C₂OTi₃ (C2/m), (010) slab, film 9.1 angstroms in thickness
functional: HISS
average DOS within approximately ±0.2 eV of the Fermi level: 0.223 states/eV per atom

Ge₄VW (C2/m), -1.6% (100) biaxial strain
functional: SCAN
average DOS within approximately ±0.2 eV of the Fermi level: 0.357 states/eV per atom